{"compound": "ScVCo2Sb2", "space_group": "Pmn21", "method": "r2SCAN", "magnetic moment [μB per atom]": 0.00}